Computed values

Within DFT (r2SCAN), BeNaBO₃ (No. 2) is found to have a mean Bader basin volume (Na) of 8.1 Å³, a mean Bader basin volume (Be) of 1.4 Å³, a mean Bader basin volume (B) of 1.6 Å³ and a mean Bader basin volume (O) of 15.8 Å³.
PtAg2Cu5 (Cm) was studied in SevenNet-l3i5 (machine-learned potential), where its volume equals 14.1 Å³/atom.
Within r2SCAN with HSE06 band edges, a Bi(Ag) center in BiAg₃O₃ (No. 80) (8b position, fractional coordinates 0.03, 0.59, 0.12, equilibrated with the material's decomposition products) (remark: further charges may be stable) is found to have a formation energy with Fermi level at valence band top (charge +2) of -0.16 eV, a formation energy with Fermi level at valence band top (charge +1) of 1.58 eV, a formation energy with Fermi level at valence band top (charge 0) of 3.31 eV, a formation energy with Fermi level at valence band top (charge -1) of 5.15 eV and a formation energy with Fermi level at valence band top (charge -2) of 7.03 eV.
ScRhCu2 (P63mc) was studied in DFT (r2SCAN), where its volume equals 15.1 Å³/atom.